{"compound": "Ga2AsP(100) [P-4m2] [zincblende (110)] with an InS(100) [Pnnm] overlayer", "method": "r2SCAN+rVV10", "separation work [J/m^2]": 0.65, "shortest interfacial contact distance [Å]": 2.30, "interfacial dipole energy [eV]": 0.25}
{"compound": "KRbIn2As2O", "space_group": "No. 8", "method": "SevenNet-l3i5+D3(BJ) (machine-learned potential)", "mean atomic volume [Å3/atom]": 26.4}
{"compound": "LuGaO3", "space_group": "P63cm", "method": "DFT-r2SCAN", "powder SHG coefficient [pm/V]": 0.50, "largest second-harmonic generation d coefficient for all-parallel polarisations [pm/V]": 0.88, "Miller δ [pm/V]": 0.019}
{"compound": "HoPtAl", "space_group": "No. 62", "method": "DFT-r2SCAN", "shear elastic modulus [GPa]": 40.8, "tensile modulus [GPa]": 111, "Poisson ratio": 0.35, "ρ [g/cm³]": 11.1, "incompressibility K [GPa]": 125, "universal anisotropy index (5G_V/GR + KV/KR − 6)": 0.82}
{"compound": "titanite (CaTiSiO5)", "space_group": "No. 15", "system": "substitutional La on the Ca site, growth conditions most conducive to defect formation", "method": "r2SCAN with HSE06 band edges", "remark": "further charges may be stable", "energy of formation for net charge +1 with the electron chemical potential at the VBM [eV]": -4.00, "energy of formation for net charge 0 with the electron chemical potential at the VBM [eV]": -0.07}
{"compound": "6R-PbI2", "space_group": "No. 166", "method": "DFT-HSE06", "optical permittivity ε_opt": 5.39, "refractive index": 2.32, "optical anisotropy Δn": 0.306, "reflectance in the transparent region below the gap": 0.158, "electronic polarizability [Å³ per formula unit]": 18.1, "experiment": "PbI2 (P-3m1): electronic permittivity = 6.1 (in the basal plane, infrared reflectivity), refractive index = 2.7"}
{"compound": "NaSbI4", "space_group": "No. 12", "method": "r2SCAN+rVV10", "me*[010] [m₀]": 0.18, "effective electron mass at 28° to the [101] direction [m₀]": 0.47, "effective electron mass at 13° to the [10−1] direction [m₀]": 2.3}
{"compound": "(100)-oriented GdMn4Al8 surface", "space_group": "No. 139", "system": "terminated by GdAl4 over Al", "method": "DFT-r2SCAN", "work function [eV]": 4.19}